Computed values

SevenNet-0 (machine-learned potential) gives L10 PtFe [P4/mmm] (remark: not the ground state) a volume of the conventional unit cell (2 atoms) of 28.10 Å³.
DFT-r2SCAN predicts that AgSbS2 [C2/c] has a conventional cell volume of 358.2 Å³, a number of atoms in the cell of 16 and a volume per atom of 22.39 Å³.
DFT-PBEsol gives FeNiF6 [R-3] a conventional cell volume (hexagonal axes) of 281.2 Å³ and a number of formula units Z of 3.
r²SCAN+U predicts that Pb2NiNpO8 [Cmmm] has a unit-cell volume of 322.3 Å³ and a number of formula units Z of 2.
r²SCAN+D3(BJ) predicts that AgIrS2 [P-3m1] has a volume of the unit cell (Z = 1) of 68.80 Å³ and a volume per atom of 17.20 Å³.
DFT-HSE06 gives ordered LiTa0.5Nb0.5O3 [Imm2] a unit-cell volume (20 atoms) of 246.3 Å³.
DFT-r2SCAN gives Sr2NiH6 [I4/mmm] a cell volume of 204.5 Å³ and a number of formula units Z of 2.
r²SCAN+rVV10 predicts that TlBiCl4 [C2/c] has a cell volume V (24 atoms) of 779.8 Å³.